Sc₂Ca₂CAs₂ [I4/mmm] by r²SCAN+rVV10 → unit cell volume (Z = 2) 290.8 Å³, volume per atom 20.77 Å³
AlGa₃Se₃S [P3m1] by rev-vdW-DF2 → unit cell volume (16 atoms) 386.3 Å³
SbSO3F [P21/m] by N12 → unit cell volume (12 atoms) 205.9 Å³
Zr₂CaBaO₆ [Amm2] by TPSS → unit cell volume 292.6 Å³, number of atoms in the cell 20, volume per atom 14.63 Å³
Co₄V₄Ge₅ [P-43m] by r²SCAN → unit cell volume 178.8 Å³, number of formula units Z 1
BiF3 [P63/mmc] by PBE+D3(BJ) → unit cell volume (Z = 2) 104.2 Å³
Li6RhH8 [Fm-3m] by r²SCAN → unit cell volume (60 atoms) 514.2 Å³
Al₂In₄P₅Sb [Pm] by PET-OMAD-S (machine-learned potential) → unit cell volume (Z = 1) 298.4 Å³
Zn₃Rh₄Mg [R-3m] by PBEsol → unit cell volume (hexagonal axes) 322.9 Å³, number of formula units Z 3
hcp V by PET-OMat-S (machine-learned potential) → unit cell volume 27.75 Å³, number of atoms in the cell 2, volume per atom 13.87 Å³
wurtzite ZnS [P63mc] by r²SCAN → unit cell volume 78.36 Å³, number of atoms in the cell 4
ScCsCl₃ [P6₃/mmc] by PBE → unit cell volume 305.1 Å³, number of atoms in the cell 10, volume per atom 30.51 Å³
ScCs₃Sb₂ [Ibam] by r²SCAN → unit cell volume (Z = 4) 1159 Å³, volume per atom 48.30 Å³
Ga₃ScO₆ [P-3m1] by PBE → unit cell volume 110.4 Å³, number of formula units Z 1
Na2ClI [R-3m] by LDA → unit cell volume (hexagonal axes) 304.9 Å³, number of formula units Z 3
AlGaIn₂N₄ [Ama2] by r²SCAN → unit cell volume 419.8 Å³, number of formula units Z 4
PdNiSc₂C [P4/mmm] by r²SCAN → unit cell volume 74.80 Å³, number of formula units Z 1
Cs2KIrH6 [Fm-3m] by PET-MAD-S 1.6 (machine-learned potential) → unit cell volume 702.8 Å³, number of atoms in the cell 40, volume per atom 17.57 Å³
SnSbSe₂Cl [C2/m] by r²SCAN+rVV10 → unit cell volume (Z = 4) 575.6 Å³, volume per atom 28.78 Å³
Ba₄N₂HCl [R-3m] by HSE06 → unit cell volume (hexagonal axes, 24 atoms) 619.5 Å³, volume per atom 25.81 Å³
Zr₂CaPbO₆ [I-42m] by LDA → unit cell volume (20 atoms) 262.6 Å³
Zn₃SiAs₄ [Pmn2₁] by r²SCAN → unit cell volume (16 atoms) 347.5 Å³
GeSi₂O₆ [C2] by PET-OMat-S (machine-learned potential) → unit cell volume 245.4 Å³, number of atoms in the cell 18
HgCdSeTe [P3m1] by MACE-MPA-0+D3(BJ) (machine-learned potential) → unit cell volume (4 atoms) 129.3 Å³
AlPd₄Ag₂ [P1] by EAM (force field) → unit cell volume (7 atoms) 108.8 Å³, volume per atom 15.55 Å³
half-Heusler SnPtZr by SevenNet-l3i5+D3(BJ) (machine-learned potential) → unit cell volume 256.7 Å³, number of atoms in the cell 12, volume per atom 21.39 Å³
TaLaN₂O [Fmm2] by SCAN → unit cell volume (40 atoms) 527.9 Å³
AlInYN₃ [P4mm] by WC → unit cell volume 146.7 Å³, number of formula units Z 2, volume per atom 12.23 Å³
WLa₂MgO₆ [R-3] by PET-OMat-S (machine-learned potential) → unit cell volume (hexagonal axes) 391.9 Å³, number of formula units Z 3, volume per atom 13.06 Å³
Mo₃NbW [R3m] by HSE06 → unit cell volume (hexagonal axes) 238.6 Å³, number of formula units Z 3
C2H2BClF3N [P-1] by r²SCAN+D3(BJ)-ATM → unit cell volume (40 atoms) 488.5 Å³
Al₂GaInN₄ [I-4] by PET-OMAD-S (machine-learned potential) → unit cell volume (16 atoms) 189.1 Å³